{"compound": "AlGa4Ba2Ge3", "space_group": "No. 115", "method": "r²SCAN", "unscreened Drude plasma energy [eV]": 4.68, "unscreened plasma energy (minimum over polarisation directions) [eV]": 1.43, "lowest volume plasmon energy Ep [eV]": 12.39, "solar absorptance of an opaque sample [%]": 38, "VLT (10 nm film) [%]": 16, "hyperbolic bandwidth [eV]": 0.02}
{"compound": "VTaSi", "space_group": "No. 129", "method": "r²SCAN", "unscreened Drude plasma energy [eV]": 4.35, "lowest volume plasmon energy Ep [eV]": 20.72, "solar absorptance of an opaque sample [%]": 42, "VLT (10 nm film) [%]": 18, "hyperbolic bandwidth [eV]": 0.00, "mean interband ε″ (800–2500 nm)": 36}
{"compound": "LaPd2Au4", "space_group": "I4/mmm", "method": "r²SCAN", "unscreened Drude plasma energy [eV]": 4.35, "unscreened plasma energy (minimum over polarisation directions) [eV]": 2.95, "lowest volume plasmon energy Ep [eV]": 21.87, "LSPR quality factor −ε′/ε″ (λ = 633 nm)": 0.30, "solar absorptance of an opaque sample [%]": 41, "VLT (10 nm film) [%]": 31}
{"compound": "GaZn2Ta", "space_group": "No. 123", "method": "r²SCAN", "unscreened Drude plasma energy [eV]": 5.37, "unscreened plasma energy (minimum over polarisation directions) [eV]": 5.17, "lowest volume plasmon energy Ep [eV]": 16.41, "solar absorptance of an opaque sample [%]": 49, "VLT (10 nm film) [%]": 25, "hyperbolic bandwidth [eV]": 0.00}
{"compound": "ordered Hf0.5Zr0.5AgGe2", "space_group": "No. 99", "method": "r²SCAN", "unscreened Drude plasma energy [eV]": 4.47, "unscreened plasma energy (minimum over polarisation directions) [eV]": 3.62, "lowest volume plasmon energy Ep [eV]": 15.57, "LSPR quality factor −ε′/ε″ (λ = 633 nm)": 0.08, "solar absorptance of an opaque sample [%]": 40, "VLT (10 nm film) [%]": 19}
{"compound": "YCoAl2", "space_group": "Cmcm", "method": "r²SCAN", "unscreened Drude plasma energy [eV]": 3.68, "unscreened plasma energy (minimum over polarisation directions) [eV]": 2.96, "lowest volume plasmon energy Ep [eV]": 15.18, "solar absorptance of an opaque sample [%]": 44, "VLT (10 nm film) [%]": 25, "hyperbolic bandwidth [eV]": 0.00}
{"compound": "PdYBa2O6", "space_group": "No. 225", "method": "r²SCAN", "unscreened Drude plasma energy [eV]": 1.40, "lowest volume plasmon energy Ep [eV]": 19.96, "solar absorptance of an opaque sample [%]": 83, "VLT (10 nm film) [%]": 91, "mean interband ε″ (800–2500 nm)": 1.8}
{"compound": "In2PdIr", "space_group": "No. 225", "method": "r²SCAN", "unscreened Drude plasma energy [eV]": 6.83, "lowest volume plasmon energy Ep [eV]": 12.70, "LSPR quality factor −ε′/ε″ (λ = 633 nm)": 0.32, "solar absorptance of an opaque sample [%]": 36, "VLT (10 nm film) [%]": 43, "mean interband ε″ (800–2500 nm)": 15}
{"compound": "LaRu2", "space_group": "P63/mmc", "method": "r²SCAN", "unscreened Drude plasma energy [eV]": 3.63, "unscreened plasma energy (minimum over polarisation directions) [eV]": 3.47, "lowest volume plasmon energy Ep [eV]": 10.77, "LSPR quality factor −ε′/ε″ (λ = 633 nm)": 0.23, "solar absorptance of an opaque sample [%]": 34, "VLT (10 nm film) [%]": 14}
{"compound": "Ti3LiS6", "space_group": "No. 164", "method": "r2SCAN+rVV10", "unscreened Drude plasma energy [eV]": 2.37, "unscreened plasma energy (minimum over polarisation directions) [eV]": 0.56, "lowest volume plasmon energy Ep [eV]": 0.66, "optical transparency window width ΔE above the plasmon [eV]": 0.00, "solar absorptance of an opaque sample [%]": 65, "VLT (10 nm film) [%]": 42}
{"compound": "Sn3SbTe2", "space_group": "No. 107", "method": "r2SCAN+rVV10", "unscreened Drude plasma energy [eV]": 4.07, "unscreened plasma energy (minimum over polarisation directions) [eV]": 3.09, "lowest volume plasmon energy Ep [eV]": 14.83, "LSPR quality factor −ε′/ε″ (λ = 633 nm)": 0.77, "solar absorptance of an opaque sample [%]": 28, "VLT (10 nm film) [%]": 14}
{"compound": "Sn3In6Ba2", "space_group": "No. 189", "method": "r²SCAN", "unscreened Drude plasma energy [eV]": 3.51, "unscreened plasma energy (minimum over polarisation directions) [eV]": 3.42, "lowest volume plasmon energy Ep [eV]": 10.70, "LSPR quality factor −ε′/ε″ (λ = 633 nm)": 0.23, "solar absorptance of an opaque sample [%]": 34, "VLT (10 nm film) [%]": 17}